DFT results

Within PBEsol, the lanthanum aluminum telluride LaAlTe3 (I-4m2) is found to have an a of 4.391 Å, a c-axis length of 18.72 Å, a crystallographic density Dx of 5.048 g/cm^3, a mean distance to the closest neighbouring atom of 2.837 Å and a min. internuclear distance of 2.658 Å.
Within RPBE against the same mixture, the sodium copper sulfide NaCuS (P4/nmm) (compare: mixture) is found to have a RPBE reaction energy for formation from the competing phases of 69 meV atom⁻¹.
Within r²SCAN+rVV10, the indium tantalum selenide In3TaSe2 (P-6m2) is found to have a cell volume per atom of 24 Å³/atom.
the Ca-Tl-Bi compound Ca2Tl3Bi3 (Pmmm) was studied in r²SCAN+rVV10, where its total magnetic moment per atom equals 0.0 Bohr magnetons per atom.
LaMnO4B (Pnma) (double counting: following, kelvin: 600) was studied in PBEsol+DMFT at 600 K, paramagnetic, where its paramagnetic DFT+DMFT gap equals 3.7 eV, its max. long-lived local moment mz (DMFT, PM phase) equals 4.8 Bohr magnetons and its maximum DMFT instantaneous local moment √⟨m_z²⟩ equals 4.85 Bohr magnetons.
Within HSE06, Hg3Te2IBr (C2/m) is found to have a computed Eg^dir of 2.15 eV.
Within r2SCAN, GdCo3B2 (P6/mmm) is found to have a crystallographic density Dx of 9.09 g/cm^3, an energy relative to the most stable decomposition products of 37 meV atom⁻¹, a cohesive energy of the solid of 5.46 eV per atom and a density of states at the Fermi level of 0.35 per eV per atom.
Within r²SCAN+U, AlMoO4 (P-421m) is found to have a site magnetic moment (max.) of 0.57 Bohr magnetons, a saturation magnetisation μ_0M_s of 0.00 T and a lowest energy among non-FM spin configurations, referenced to FM of -4 meV per magnetic atom.
the potassium telluride K2Te (Fm-3m) was studied in GLLB-SC, where its computed Eg (direct) equals 5.411 eV.
Within r²SCAN+D4, BiLi3Se2Br2 (R-3m) is found to have a static εr of 44.
Within r²SCAN+rVV10, TaNa3I2F6 (P-1) is found to have an E_form of -2.8 eV per atom.
ZnLi3SbO5 (Cm) was studied in r2SCAN, where its crystallographic density Dx equals 4.98 g/cm^3, its energy relative to the most stable decomposition products equals 78 meV atom⁻¹ and its cohesive energy of the solid equals 4.14 eV per atom.
Within r²SCAN+rVV10, Lu2GeBr2 (R-3m) is found to have a total magnetic moment per atom of 0.0 Bohr magnetons per atom.
Within PBE+D3(BJ), Ag2H2PCl (Pm) (+1% isotropic strain within the (100) plane) is found to have a computed Eg (direct) of 1.026 eV.
B6P (R-3m) (+1.2% isotropic strain within the (0001) plane) was studied in PBEsol (remark: without LO-TO splitting), where its ω_max(Γ) equals 1041 cm^-1.
the zirconium aluminum nitride Zr2AlN (P63/mmc) was studied in PBE, where its cell volume per atom equals 17 Å³/atom.